We ran DFT-PBE on Ce2Ni2Cd (P4/mbm) and found that its mass per unit volume is 8.19 g/cm^3, its decomposition energy ΔE$_d$ (compound minus competing phases) is -52 meV atom⁻¹, its cohesive energy E$_c$ is 4.17 eV atom⁻¹ and its D(E$_F$) is 1.82 per eV per atom. We ran DFT-r2SCAN on CaNb$_2$O$_3$(PO$_4$)$_2$ (C2/c, #15) and found that its mass per unit volume is 3.65 g/cm^3, its decomposition energy ΔE$_d$ (compound minus competing phases) is -9 meV atom⁻¹ and its cohesive energy E$_c$ is 6.17 eV atom⁻¹.